DFT results

CaF6Ir [No. 148] / DFT (r2SCAN) / total spin moment per formula unit: 1.00 μB
Ag5Fe3Al2Se10 [Pm] / DFT (r2SCAN) / total magnetic moment per formula unit: 0.00 Bohr magnetons
NiS6Ta2 [No. 162] / r²SCAN+rVV10 / net magnetic moment: 0.00 μB per formula unit
F2KLi [No. 33] / DFT (r2SCAN) / magnetic moment: 0.00 μB per formula unit
Al2LaNi3 [No. 129] / DFT (r2SCAN) (remark: the magnetic order is undecided) / net moment per formula unit: 0.28 μB
NbRh [No. 51] / DFT (r2SCAN) / net magnetic moment: 0.00 μB per formula unit
Ir2RhCo2 [Cmcm] / DFT-PBEsol (remark: another spin order may be lower) / net magnetisation: 2.11 μB per formula unit
BaBe12Cu [No. 226] / DFT (r2SCAN) / net moment: 0.00 μB/formula unit